First-principles data

ZrCr2 (space group Cmcm); DFT (r2SCAN); unit cell volume (48 atoms): 798.2 Å³
cubic Cd3MgO4 (space group P-43m, no. 215); GAM; unit cell volume: 129.0 Å³; number of atoms in the cell: 8
CdI2-type FeBr2 (space group P-3m1); rev-vdW-DF2; unit cell volume (3 atoms): 71.99 Å³
Ni2Cu3 (space group I4/mmm); DFT-PBEsol; unit cell volume (Z = 2): 108.9 Å³
monoclinic Pt4CoFe3 (space group C2/m, no. 12); EAM (force field); unit cell volume: 205.5 Å³; number of atoms in the cell: 16; volume per atom: 12.84 Å³
monoclinic Rh2OsFeLa4Si8 (space group Cm, no. 8); DFT-PBEsol; unit cell volume: 585.1 Å³; number of atoms in the cell: 32
BaSrAs4 (space group Pm); r2SCAN+rVV10; unit cell volume: 162.4 Å³; number of formula units Z: 1; volume per atom: 27.07 Å³
orthorhombic AlMgCa (space group Imma, no. 74); DFT-PBEsol; unit cell volume: 286.0 Å³; number of formula units Z: 4
beta-divanadium pentoxide (space group P2_1/m, no. 11); r2SCAN+D3(BJ); unit cell volume (Z = 2): 157.0 Å³
orthorhombic Bi4Se3S3 (space group Pmn2_1, no. 31); r2SCAN+rVV10; unit cell volume: 541.4 Å³; number of formula units Z: 2
Sr2AgAl4Ge3 (space group P-4m2); DFT (r2SCAN); unit cell volume: 216.3 Å³; number of formula units Z: 1
Y2Ni7 (space group R-3m); DFT (r2SCAN); unit cell volume (hexagonal axes): 745.7 Å³; number of formula units Z: 6
TiSiH (space group Cmcm); DFT (r2SCAN); unit cell volume (12 atoms): 124.1 Å³
tetragonal HgRbF3 (space group P4/mmm, no. 123); DFT (r2SCAN); unit cell volume: 88.25 Å³; number of formula units Z: 1
Mg2BeP2 (space group P3m1); DFT (r2SCAN); unit cell volume (Z = 1): 89.10 Å³; volume per atom: 17.82 Å³
φ-AgIn2 (space group I4/mcm); WC; unit cell volume (12 atoms): 267.2 Å³
Ti3Al (space group P63/mmc); PET-OMat-S (machine-learned potential); unit cell volume: 133.9 Å³; number of formula units Z: 2
tetragonal Ti4ScHf3P4 (space group I4mm, no. 107); hybrid DFT (HSE06); unit cell volume (Z = 2): 384.4 Å³; volume per atom: 16.02 Å³
monoclinic Be2Ge2P3As (space group C2, no. 5); DFT (r2SCAN); unit cell volume: 288.3 Å³; number of formula units Z: 2
ZrIr2Ga (space group I4/mmm); MS1; unit cell volume: 124.6 Å³; number of atoms in the cell: 8
rhombohedral Sr3SeO6 (space group R-3, no. 148); DFT-PBEsol; unit cell volume (hexagonal axes): 410.5 Å³; number of atoms in the cell: 30
β-niobium hemicarbide; hybrid DFT (HSE06); unit cell volume: 124.3 Å³; number of formula units Z: 3
tetragonal HgAu2SiTe4 (space group I-42m, no. 121); hybrid DFT (HSE06); unit cell volume: 493.8 Å³; number of atoms in the cell: 16
cubic BiRuTiLi (space group F-43m, no. 216); PET-OMat-S+D3(BJ) (machine-learned potential); unit cell volume: 251.4 Å³; number of formula units Z: 4; volume per atom: 15.71 Å³
tetragonal W2V2TaSi10 (space group I4/mmm, no. 139); DFT (r2SCAN); unit cell volume (Z = 2): 398.7 Å³; volume per atom: 13.29 Å³
rhombohedral Al2AsSb (space group R3m, no. 160); DFT-PBEsol; unit cell volume (hexagonal axes): 622.1 Å³; number of formula units Z: 6
monoclinic Ga2Cs2As2O (space group C2/m, no. 12); r2SCAN+D4; unit cell volume (Z = 2): 368.0 Å³
orthorhombic GdLaC4 (space group Cmmm, no. 65); DFT (r2SCAN); unit cell volume: 190.6 Å³; number of formula units Z: 2
iridium; DFT (LDA); unit cell volume (4 atoms): 55.15 Å³
LT-PtTiGe; DFT (r2SCAN); unit cell volume: 210.3 Å³; number of atoms in the cell: 12
orthorhombic ZnCuRhMg (space group Pmmm, no. 47); DFT-PBEsol; unit cell volume (4 atoms): 54.01 Å³; volume per atom: 13.50 Å³
tetragonal Ti2Nb3N5 (space group I4/mmm, no. 139); DFT-PBE; unit cell volume (20 atoms): 208.8 Å³